DFT results

1. tetragonal Sc4CSe3 (I4/mmm, No. 139): r²SCAN mean Sc Bader volume 11.0 Å^3, mean C Bader volume 21.4 Å^3, mean Se Bader volume 28.3 Å^3